DFT results

Within rVV10, Hf2VS5Te (P3m1, trigonal) is found to have a unit-cell volume (Z = 1) of 201.4 Å³. La2Ni4Zn3Ge3 (P6/mmm, hexagonal) was studied in SevenNet-0 (machine-learned potential), where its conventional cell volume (12 atoms) equals 203.5 Å³.